Calculated properties

- As2 Sb1 Se1 Y4 (P2/m): r2SCAN+rVV10 hull distance 18 meV/atom, cohesive energy E_c 5.44 eV per atom, electronic density of states at the Fermi level N(E_F) 0.22 per eV per atom, unenhanced Sommerfeld coefficient γ 4.24 mJ/(mol K²), volumetric mass density 5.74 g/cm³, formation energy per atom including spin-orbit coupling -1.813 eV per atom
- Ca2ZnGa2 (C2/m): DFT (r2SCAN) hull distance 20 meV/atom, cohesive energy E_c 2.75 eV per atom, electronic density of states at the Fermi level N(E_F) 0.62 per eV per atom, unenhanced Sommerfeld coefficient γ 7.35 mJ/(mol K²), volumetric mass density 4.14 g/cm³